Computed values

Li₂CdZnAs₂ [R3m], using the Li₂CdZnP₂ cell parameters / rVV10 / calculated minimum vertical band gap: 0.303 eV
Mg₂MnPd₉ [P4/mmm] / r²SCAN / plasma energy ħω_p: 4.57 eV / rms band velocity at the Fermi level: 3.56 ×10⁵ m/s / ρ0 × λ: 10.4 ×10⁻¹⁶ Ω m² / lowest free-carrier plasma energy: 4.09 eV / max. plasma freq.: 4.80 eV / figure of merit ρλ along the optimal transport axis: 9.67 ×10⁻¹⁶ Ω m²
Li₂TlCrBr₆ [R3] / r²SCAN+U+rVV10 / magnetic polarization J: 0.13 T
ThRuH₃ [Cmcm] / r²SCAN / C_abs/V of a small sphere in water (400–700 nm): 11 μm²/μm³ / C_abs/V of a small sphere in water (700–1350 nm): 5.6 μm²/μm³
CaO₂ (calcium peroxide) [C2/c] / r²SCAN / lowest optical phonon frequency at Γ (imaginary shown as negative): 168.5 1/cm / average high-frequency dielectric constant: 3.202 / mean long-wavelength refractive index: 1.790; vs measured: CaO2 (tetragonal, I4/mmm): refractive index 1.895 (at 589 nm)
Sr₂TiPtO₆ [Fm3̄m] / r²SCAN / average volume per atom: 12.2 Å³ per atom
Y₄BiPTe₂ [P2/m] / r²SCAN+rVV10 / C46: 20.5 GPa
VSn2 on InGaP2(001) / r²SCAN / interfacial energy: 0.77 J/m^2
K₂Cu₃RhF₁₂ [C2] / HSE / largest absolute integrated magnetization in any Cu atomic sphere: 0.84 μ_B / largest absolute integrated magnetization in any Rh atomic sphere: 0.61 μ_B
Cu₃Zn₅ [P4/mmm] / r²SCAN / K0: 124 GPa
BaCoF₄ [Cmc2₁] / HSEsol / calculated VBM–CBM gap: 4.88 eV
amorphous tantalum silicon oxide (Ta₀.₈₄Si₀.₁₆O₂.₄₂) / r²SCAN with HSE06's shift (remark: a learned potential made the glass) / calculated Tauc optical gap: 4.797 eV / real part of the refractive index at 633 nm: 1.947